With r²SCAN with spin-orbit coupling in second variation, we obtain for Hf3ZrCrFeAl6 (space group P3m1) a r2SCAN magnetic anisotropy constant K of -2.16 MJ/m³, an E$_{MCA}$ per magnetic atom from r2SCAN of -1.373 meV and an orbital contribution μ$_L$ to the moment of the most magnetic atom in r²SCAN of -0.032 Bohr magnetons.